Computed values

Compound	Symmetry	Theory	Result
monoclinic Al5InN6	No. 12	GGA-PBE	unit cell volume (Z = 2) 222.2 Å³
rhombohedral ScIn2Te4	No. 166	r2SCAN+rVV10	unit cell volume (hexagonal axes) 712.3 Å³; number of atoms in the cell 21; volume per atom 33.92 Å³
Cs2VMnF6	Fm-3m	SevenNet-0 (machine-learned potential)	unit-cell volume (40 atoms) 669.6 Å³
cubic Sc2Ni	No. 227	r²SCAN	unit-cell volume (Z = 32) 1753 Å³
Ti2HgN	Cmcm	r²SCAN	unit cell volume (Z = 4) 225.4 Å³
B2 AuZn	No. 221	r²SCAN	cell volume (2 atoms) 31.29 Å³; volume per atom 15.64 Å³
trigonal PtPbPO6	No. 149	MACE-MPA-0 (machine-learned potential)	volume of the conventional unit cell (9 atoms) 119.0 Å³
orthorhombic NaLiSe	No. 62	r2SCAN+rVV10	conventional cell volume (12 atoms) 230.6 Å³
monoclinic InAlGaP2Sb	No. 8	GGA-PBEsol	volume of the conventional unit cell 591.6 Å³; number of atoms in the cell 24
Bi3SbTe6	R3m	r2SCAN+D4	unit cell volume (hexagonal axes, 30 atoms) 1046 Å³
orthorhombic Ba2SrHf3O9	No. 65	GGA-PBEsol	unit cell volume 422.4 Å³; number of atoms in the cell 30; volume per atom 14.08 Å³
cubic ZrNbF6	No. 225	GGA-PBEsol	unit cell volume 565.0 Å³; number of formula units Z 4
tetragonal Sr2ZrHfO6	No. 123	GGA-PBEsol	cell volume V 139.8 Å³; number of formula units Z 1
tetragonal ordered GaSb0.4As0.6	No. 119	GGA-PBE	cell volume V 534.6 Å³; number of atoms in the cell 20; volume per atom 26.73 Å³
orthorhombic BaLaAu10	No. 47	r²SCAN	volume of the unit cell (Z = 1) 259.9 Å³
orthorhombic Pb2SiO4	No. 62	r²SCAN	volume of the unit cell (28 atoms) 431.0 Å³
rhombohedral CaSiF6	No. 148	r²SCAN	volume of the unit cell (hexagonal axes) 323.5 Å³; number of atoms in the cell 24
Sn3Ge2Se10	C2/m	r2SCAN+D3(BJ)	volume of the conventional unit cell 748.1 Å³; number of formula units Z 2; volume per atom 24.94 Å³
monoclinic BaCaMg4Bi4	No. 10	GGA-PBEsol	cell volume 315.6 Å³; number of atoms in the cell 10
Sn3MgSSe3	R3m	HSE	conventional cell volume (hexagonal axes, 24 atoms) 607.1 Å³
monoclinic SnWS4	No. 8	PBE+D3(BJ)	unit cell volume 240.3 Å³; number of atoms in the cell 12; volume per atom 20.03 Å³
MnAu7	I4/mmm	GGA-PBEsol	volume of the unit cell 268.4 Å³; number of formula units Z 2
SrIF	P4/nmm	GGA-PBE	volume of the unit cell 181.9 Å³; number of formula units Z 2; volume per atom 30.31 Å³
cubic NbMo	No. 221	GGA-PBE	conventional cell volume (2 atoms) 33.69 Å³; volume per atom 16.84 Å³
MgBe2N2	P-3m1	r²SCAN	cell volume V (5 atoms) 38.05 Å³
monoclinic Sr2Pd2In	No. 15	r2SCAN+rVV10	unit cell volume 504.6 Å³; number of formula units Z 4; volume per atom 25.23 Å³
tetragonal SrGaAlS4	No. 125	r²SCAN	unit cell volume 333.2 Å³; number of formula units Z 2
tetragonal Pb2Al	No. 139	PET-OMat-S (machine-learned potential)	cell volume (Z = 2) 167.5 Å³
orthorhombic HfZr5Si3	No. 38	TM	cell volume (Z = 2) 347.9 Å³
monoclinic W2Co2NiRh	No. 5	GGA-PBEsol	conventional cell volume (Z = 2) 150.2 Å³; volume per atom 12.52 Å³
trigonal NbVB	No. 156	PET-OMAD-S (machine-learned potential)	cell volume V 38.50 Å³; number of formula units Z 1
cubic BN	No. 216	MACE-MPA-0 (machine-learned potential)	cell volume V 48.04 Å³; number of formula units Z 4; volume per atom 6.005 Å³